Computed values

At the r²SCAN+SOC level, Hf2VMn3 (R-3m) shows a MAE per unit volume of 7.26 MJ/m³, an anisotropy field of 39 T, a κ (magnetic hardness) of 6.53, an upper limit of the energy product of 43 kJ/m³ and a spin magnetisation of 0.46 T.